Calculated properties

rhombohedral KZn₂(BO₃)Br₂ [R32]
functional: r2SCAN
K 3p electron count per atom (filled states): 6.0
centroid of the occupied K 3p PDOS (E_VBM = 0): -11.73 eV
Zn 3d electron count per atom (filled states): 10
centroid of the occupied Zn 3d PDOS (E_VBM = 0): -4.18 eV
B 2p electron count per atom (filled states): 1.0
centroid of the occupied B 2p PDOS (E_VBM = 0): -4.41 eV

Y4Rh3Cu [P4/mmm]
functional: r2SCAN
Y 4d electron count per atom (filled states): 2.1
E_F-referenced center of mass of the occupied Y 4d partial DOS: -2.43 eV
Rh 4d electron count per atom (filled states): 8.4
E_F-referenced center of mass of the occupied Rh 4d partial DOS: -2.46 eV
Cu 3d electron count per atom (filled states): 9.7
E_F-referenced center of mass of the occupied Cu 3d partial DOS: -3.30 eV